DFT results

crystal & symmetry & method & result \\
\hline
Ti2FeCoIr2Al2 & P-4m2 & r²SCAN & conventional cell volume 106.3 Å³; number of atoms in the cell 8 \\
Ti$_{4}$C$_{2}$BiAs & P-6m2 & r²SCAN & cell volume V 116.5 Å³; number of atoms in the cell 8 \\
tantalum silicide (Ta$_{6}$Si$_{5}$) & Ibam & r²SCAN & volume of the conventional unit cell (44 atoms) 680.7 Å³ \\
Zn$_{3}$MgSi$_{4}$N$_{8}$ & P1 & PET-OMAD-S (machine-learned potential) & unit cell volume 165.9 Å³; number of formula units Z 1 \\